We ran LDA on Ba4Pt2AuZn (space group P-6m2) and found that its DOS within ~0.2 eV of EF is 0.741 states/eV per atom.
When C4H8CdCl2N8 (space group P21/c) is calculated with r2SCAN+rVV10, the B/G is 2.13, the longitudinal elastic wave velocity (vl) is 3.87 km s⁻¹, the shear-wave speed cs is 2.08 km s⁻¹, the mean sound speed is 2.33 km s⁻¹, the θ_Debye is 309 K and the theoretical minimum κL is 0.89 W m⁻¹ K⁻¹.
When Mg₂TeS (space group P3m1, no. 156) is calculated with r2SCAN+rVV10 and r2SCAN, the band center of the strongest IR absorption is 280 1/cm, the integrated IR intensity (strongest peak) is 767 km/mol, the total intensity of the IR-active modes is 1362 km/mol and the highest longitudinal-optic (LO) polar mode frequency is 393 1/cm.
When electrons in CaGeO3 (space group C2/c) is calculated with HSE06 with spin–orbit coupling, the (S²σ/τ)_max at T = 300 K is 2.7 ×10¹⁰ W/(m K² s), the (S²σ/τ)_max at T = 600 K is 7.5 ×10¹⁰ W/(m K² s) and the (S²σ/τ)_max at T = 900 K is 13 ×10¹⁰ W/(m K² s).
We ran HSE06 with spin–orbit coupling on the junction between MgTe₀.₄₃₇₅Se₀.₅₆₂₅ and Mg₀.₁₈₇₅Cd₀.₈₁₂₅Se, coherently strained to (001)-oriented ZnTe and found that its barrier height for electrons going from MgTe0.4375Se0.5625 to Mg0.1875Cd0.8125Se is -1.223 eV, its barrier height for holes going from MgTe0.4375Se0.5625 to Mg0.1875Cd0.8125Se is 0.128 eV, its calculated band gap Eg of MgTe0.4375Se0.5625 is 2.835 eV and its calculated band gap Eg of Mg0.1875Cd0.8125Se is 1.740 eV.
When Dy₂Mn₃Co₇ (space group P-3m1, no. 164) is calculated with r2SCAN, the volume is 14 A^3/atom.
We ran HSE06 on MgCd₂PuO₆ (space group R3, no. 146) and found that its calculated direct gap Eg^dir is 2.70 eV.
When interstitial H in Mg4ZnO5 (space group C2/m) is calculated with HSE06, the transition level ε(+/-) measured from the VBM is 4.33 eV and the transition level ε(+/-) measured down from the CBM is 1.07 eV.